r2SCAN+rVV10 with HSE06 band edges run on NbSe2(0001) contact to InGaP2(100) [zincblende (110)] (remark: this method failed a lab check: a barrier's change between two metals on one substrate) finished: electron barrier height = 1.27 eV, hole barrier height = 0.51 eV
r2SCAN+rVV10 with HSE06 band edges run on ZrS(001) contact to MgO(100) (remark: this method failed a lab check: a barrier's change between two metals on one substrate) finished: electron barrier height = 3.51 eV, hole barrier height = 3.19 eV